K2Y2USe6 (C2/m, No. 12) was studied in r²SCAN+rVV10 shifted to the HSE06 gap, where its theoretical absorption onset relative to the band gap equals 0.08 eV, its photon energy at which the direct absorption coefficient reaches 10 μm⁻¹ equals 3.87 eV, its absorption coefficient at 589 nm from direct transitions equals 0.00 per μm and its maximum theoretical PV efficiency for a 0.5-micrometer-thick absorber (direct absorption only) equals 4.9 %.
K4Cr3Cl10 (I4/mmm, No. 139) was studied in r²SCAN+U+rVV10, where its net magnetic moment μ equals 0.7 Bohr magnetons per atom.
Within r²SCAN+rVV10, Na2SrCaCl6 (R3, No. 146) is found to have an energy above hull (E_hull) of 35 meV per atom, a cohesion energy of 3.98 eV per atom and a calculated density of 2.39 g/cm^3.
a Na2Cu5Si4O14(0 1 0) slab (P-1, No. 2) (Cu termination above CuO) was studied in r2SCAN meta-GGA, where its energy of the lowest unoccupied surface state below the CBM equals 1.09 eV and its mean tensile surface stress (τ_11 + τ_22)/2 equals -0.7 N/m.
Ag5Li3 (P4/mmm, No. 123) was studied in r2SCAN meta-GGA, where its mean atomic volume equals 18 Å³ per atom.
Within r²SCAN+rVV10, Sr2Au2Bi3 (C2/m, No. 12) is found to have a real permittivity ε′ at 633 nm of -4.6 and an imaginary part of the dielectric constant at a wavelength of 633 nm of 18.
Within r2SCAN meta-GGA, K4(H3PO4)(HSO4)2(SO4) (P1, No. 1) is found to have an electron DOS mass m_de of 0.55 mₑ, a 300 K effective density of conduction-band states N_C of 1e+19 cm⁻³, a ΔE to next CB of 2.19 eV, a hole DOS effective mass of 35 mₑ, an effective density of states in the valence band at 300 K of 5.2e+21 cm⁻³ and an energy separation between the two highest valence bands of 0.01 eV.
TaBF8 (C2/m, No. 12) was studied in r²SCAN+rVV10, where its net magnetic moment μ equals 0.0 Bohr magnetons per atom.
Within DFT-LDA, TiMo3Se2Te6 (P3m1) (+2% uniaxial strain along [1-100], other dimensions held) is found to have a density of electronic states g(E) within roughly 0.4 eV on either side of the Fermi level of 0.301 states/eV per atom.
LiCaYF6 (P3, No. 143) was studied in HSE06 hybrid DFT (remark: doubtful), where its hole eff. mass (directional harmonic avg.) equals 1.825 mₑ.
A K-for-Ba substitution in BaTm2O4 (Cmcm, No. 63) was studied in the study of a defect (r²SCAN, against HSE06's band edges, with one trapped carrier's self-interaction removed), where its ΔH_f of the defect at E_F = E_VBM + E_g/2 in its most favorable growth limit equals -0.15 eV and its defect formation energy at mid-gap on the lowest-energy site under the most favorable growth conditions equals -0.15 eV.
Within r²SCAN+rVV10 with HSE06 band edges, a Br-for-S substitution in InSiS3 (C2/m, No. 12) (site 4i at 0.43 0 0.74, in the growth that favours it most) (remark: further charges may be stable) is found to have an energy of defect formation with the Fermi level at the gap centre of 0.64 eV.
Sr2ZnBiAs (Cmc2_1, No. 36) was studied in r²SCAN+SOC, where its spin-orbit-induced spin splitting in the valence band equals 98 meV, its valence-band linear Rashba/Dresselhaus spin-splitting coefficient equals 2.6 eV Å and its spin splitting of the conduction band equals 5 meV.
Within r2SCAN meta-GGA, Sc4PtAu3 (Pmmm, No. 47) is found to have an interband contribution to ε_2 at 3 eV of 5.7 and an interband contribution to ε_2 at 5 eV of 9.5.
Within r²SCAN+rVV10, BaCu2SiSe3S (P1) is found to have a specific heat at constant volume at 298 K of 0.329 J/g·K.
Within r²SCAN+rVV10, Ge2SbSe3 (P2_1/m, No. 11) is found to have a Se 4p orbital occupancy per atom of 4.3 and an occupied Se 4p band center relative to the Fermi level of -3.18 eV.
CaNiMnO(PO4)2 (Pnma, No. 62) was studied in r²SCAN+U, where its electron DOS mass m_de equals 1.5 mₑ, its 300 K effective density of conduction-band states N_C equals 4.8e+19 cm⁻³, its spacing of the two lowest conduction bands in the spin channel of the CBM equals 0.00 eV, its separation between the spin-up and spin-down conduction band minima equals 1.70 eV, its effective mass of holes equals 14 mₑ and its hole DOS effective mass equals 8.7 mₑ.
Within r²SCAN+rVV10, Na2(NH3)8P3H3 (P21/m) is found to have a hole effective mass along b of 1.6 mₑ and a hole mass along an axis tilted 9° from [101] of 14 mₑ.
CsRbHfSe3 (C2/c, No. 15) was studied in r²SCAN+rVV10, where its electron effective mass equals 1.70 mₑ.
Within r2SCAN meta-GGA, V8Ga2Al (C2/m) (remark: metallic, and in good metals electrons carry most of the heat) is found to have a bulk-to-shear modulus ratio of 1.78, a longitudinal speed of sound of 6.36 km/s, a transverse acoustic velocity of 3.61 km/s, an average speed of sound of 4.01 km/s, a Debye temperature of 496 K and a minimal lattice thermal conductivity (k_min) of 1.3 W/m·K.
Within r2SCAN meta-GGA, IrSi on a Si (111) substrate, with segregated F is found to have a specific interface energy γ_i of -0.33 J/m^2.
NbRu2Cu (P4/mmm, No. 123) was studied in r2SCAN meta-GGA, where its lightness in the CIE L*a*b* color space equals 84, its CIELAB red-green coordinate a* equals -2, its colour coordinate b* equals -1 and its CIELAB chroma C* equals 2.
PtPd2In (P4/mmm) was studied in PET-OMAD-S (machine-learned potential), where its G_VRH equals 52.73 GPa, its Hill Young's modulus E_H equals 143.1 GPa, its elastic stiffness constant C11 equals 208.0 GPa, its elastic stiffness constant C12 equals 150.4 GPa, its elastic stiffness constant C13 equals 142.8 GPa and its elastic stiffness constant C33 equals 209.2 GPa.
Within r2SCAN meta-GGA, Ta2V2Mo3 (C2/m) is found to have a width of the hyperbolic frequency range of 0.00 eV and an average interband ε₂ between 800 and 2500 nm of 49.